r²SCAN run on IrSc0.5Al0.5 (space group Pm-3m, no. 221), chemically disordered alloy finished: energy of mixing = 15.1 meV atom⁻¹, enthalpic interaction parameter = 0.121 eV per shared site, calculated density = 12.68 g/cc, relative volume of mixing ΔV_mix/V_Vegard = 0.0 %
r²SCAN run on Ba2LaNb0.5Bi0.5O6 (space group C2/m), random alloy finished: energy of mixing = 1.3 meV atom⁻¹, enthalpic interaction parameter = 0.052 eV per shared site, calculated density = 6.60 g/cc, relative volume of mixing ΔV_mix/V_Vegard = 0.0 %
r²SCAN run on Hf0.75V0.25N (space group Fm-3m), random alloy finished: energy of mixing = -29.8 meV atom⁻¹, enthalpic interaction parameter = -0.318 eV per shared site, calculated density = 11.94 g/cc, relative volume of mixing ΔV_mix/V_Vegard = 2.7 %
r²SCAN run on Mg0.75Sc0.25B2 (space group P6/mmm, no. 191), chemically disordered alloy finished: energy of mixing = -0.6 meV atom⁻¹, enthalpic interaction parameter = -0.010 eV per shared site, calculated density = 2.92 g/cc, relative volume of mixing ΔV_mix/V_Vegard = 0.1 %
r²SCAN+U run on YAl0.75V0.25O3 (space group Pnma, no. 62), chemically disordered alloy finished: energy of mixing = 8.4 meV atom⁻¹, enthalpic interaction parameter = 0.225 eV per shared site, total spin moment per atom = 0.10 μB per atom, calculated density = 5.39 g/cc, relative volume of mixing ΔV_mix/V_Vegard = 0.2 %
r²SCAN+rVV10 run on CdGeP1.25As0.75 (space group I-42d, no. 122), chemically disordered alloy finished: energy of mixing = 4.3 meV atom⁻¹, enthalpic interaction parameter = 0.036 eV per shared site, calculated density = 5.01 g/cc, relative volume of mixing ΔV_mix/V_Vegard = -0.1 %
r²SCAN run on Ca3GeO0.5N0.5 (space group Pm-3m, no. 221), chemically disordered alloy finished: energy of mixing = -15.2 meV atom⁻¹, enthalpic interaction parameter = -0.304 eV per shared site, total spin moment per atom = 0.00 μB per atom, calculated density = 3.23 g/cc, relative volume of mixing ΔV_mix/V_Vegard = -0.1 %